Computed values

| Crystal | Space group | System | Method | Remark | Result |
|---|---|---|---|---|---|
| Ti2VC2 | Cmcm | - | DFT (r2SCAN) | metallic, and in good metals electrons carry most of the heat | Pugh ratio (K/G) 1.61; compressional wave velocity 9.07 km/s; S-wave velocity V_S 5.29 km/s; average sound speed v_avg 5.87 km/s; Debye temp. 792 K; κ_L,min 2.2 W/mK |
| LiSbTe₃O₁₂ | P2 | - | r2SCAN shifted to the HSE06 gap | - | static index of refraction (electronic only) 1.90; optical permittivity ε_opt 3.60; real refractive index (589 nm) 1.94; optical birefringence (λ → ∞) 0.082; optical birefringence at 589 nm 0.083; Abbe number V_d 33 |
| CaRhF₆ | P312 | - | DFT (r2SCAN) | - | vibrational Helmholtz energy A_vib at 50 K 51 meV/atom; vibrational Helmholtz energy A_vib at 100 K 48 meV/atom; vibrational Helmholtz energy A_vib at 200 K 34 meV/atom; vibrational Helmholtz energy A_vib at 298 K 11 meV/atom; vibrational Helmholtz energy A_vib at 600 K -98 meV/atom; vibrational Helmholtz energy A_vib at 1000 K -299 meV/atom |
| CuBSeS | Cc | at 600 K | DFT (r2SCAN) | - | lattice thermal conductivity along the a axis within a single 100 nm grain 2.3 W/mK; intragranular κ_lat along the b axis (grain size 100 nm) 2.1 W/mK; intragranular κ_lat along the c axis (grain size 100 nm) 2.5 W/mK |
| (112̄0) Mg₂Cd₃S₃Te₂ surface | R3m | 6.4 Å thick | DFT (r2SCAN) | - | surface electron affinity 3.58 eV |
| Pb₄ZrTi₃O₁₂ | I4mm | p-type carriers | HSE06 + SOC | - | S (600 K, doping 1e+18 cm⁻³) 579 uV/K; S (600 K, doping 1e+19 cm⁻³) 382 uV/K; S (600 K, doping 1e+20 cm⁻³) 193 uV/K; S (600 K, doping 1e+21 cm⁻³) 60 uV/K |
| MnRhTeO6 | P-31c | at 300 K | r2SCAN+U | metallic, and in good metals electrons carry most of the heat; the lattice part leaves out scattering by electrons, so may be too high | lattice thermal conductivity 10 W/mK; k_L (no isotope scattering) 10 W/mK; lattice thermal conductivity at a crystallite size of 100 nm 6.6 W/mK; thermal diffusivity of the lattice 3.8 mm²/s; isochoric volumetric heat capacity 2.73 MJ/(m³ K); C_v-weighted anharmonic phonon linewidth as % of frequency 1.2 |
| CuSbTe | P2₁3 | Se on the Te site (Se(Te)), 1 in every 8 substituted | DFT (PBEsol) | - | substitutional energy -0.18 eV |
| ZrRh₃(111) [Pm3̄m]/La₄Ti₃O₁₂(0001) [R3̄] interface | - | - | r2SCAN+rVV10 | - | shortest interatomic distance across the interface 2.17 Å; dipole-induced potential shift at the interface 2.28 eV |
| PdNi2Ga | P4/mmm | - | hybrid DFT (HSE06) | doubtful: it relaxed to a cell whose proportions differ from the given one's by over 8% | magnetic moment per atom 0.34 μ_B/atom |
| Ba₄PtGa₄ | P4₂/nmc | - | DFT (r2SCAN) | - | ⟨V_Bader⟩(Ba) 33.4 Å3; ⟨V_Bader⟩(Pt) 28.1 Å3; ⟨V_Bader⟩(Ga) 32.8 Å3 |
| NdCo2P2 | I4/mmm | - | DFT (r2SCAN) | - | V_zz(Co) -2.68 ×10²¹ V/m²; asymmetry parameter of the electric field gradient at Co 0.00; size of the Co NMR quadrupolar coupling C_Q 27.2 MHz; maximum cobalt nuclear quadrupole resonance (NQR) frequency 5.83 MHz; V_zz(P) 5.69 ×10²¹ V/m²; asymmetry parameter of the electric field gradient at P 0.00 |
| BaGdF₅ | C2/c | calculated at 300 K | DFT (r2SCAN) | - | upper cut-off frequency enclosing 50% of the integrated spectral thermal conductivity κ(ω) for 100 nm grains 58 cm^-1; upper cut-off frequency enclosing 90% of the integrated spectral thermal conductivity κ(ω) for 100 nm grains 206 cm^-1 |
| Li₃Pa₂TiSe₆ | C2/m | - | DFT (r2SCAN) | - | largest spin magnetic moment in an atom-centered sphere 1.34 Bohr magnetons |
| LiAsF₆·3H₂O | P6₃mc | - | r2SCAN+rVV10 | - | bulk modulus B_0 24 GPa |
| zircon-type LuPO₄ | I4₁/amd | P = 6 GPa | DFT (r2SCAN) | - | static ε_r 8.2 |
| Li₂TlGaSe₄ | Ama2 | - | DFT (LDA) | doubtful: it includes the strain energy of another functional's geometry | formation energy per atom -0.71 eV per atom |
| CaPd₂Al | P6₃/mmc | - | DFT (r2SCAN) | - | formation energy per atom -0.80 eV per atom |
| TeSO₅ | P1̄ | - | r2SCAN+rVV10 | - | hole DOS mass m_dh 5.8 m_0; hole effective density of states (Nv) at room temperature 3.5e+20 per cm³; splitting of the top two valence bands 0.01 eV |
| calcite-type FeBO₃ | - | - | DFT (r2SCAN) | - | cohesive energy 5.97 eV per atom |
| C₈H₆N₂O₂Te₄ | P1̄ | - | r2SCAN+D4 | - | V/N 14.7 A^3/atom |
| SbTe₃O₈ | Ia3̄ | antimony-121 Mössbauer spectra | DFT (r2SCAN) | - | Sb isomer shift relative to InSb -1.71 mm/s; eQV_zz(Sb) 0.95 mm/s; V_zz(Sb) -2.18 ×10²¹ V/m²; asymmetry parameter of the electric field gradient at Sb 0.00 |
| Sr(IO₃)₂·H₂O | P2₁/c | gap: HSE06, wavelength: 589, thickness: 500 | r2SCAN with independent particles and HSE06's gap, where absorption reaches 1 per μm | by direct transitions alone, 0.04 eV above the indirect gap | photon energy at α = 1 × 10⁴ cm⁻¹ 5.51 eV |
| RbTlOsCl₆ | C2 | - | r2SCAN+rVV10 | - | minimum Os–Cl interatomic distance 2.30 Å; minimum Tl–Cl interatomic distance 3.00 Å; minimum Rb–Cl interatomic distance 3.15 Å |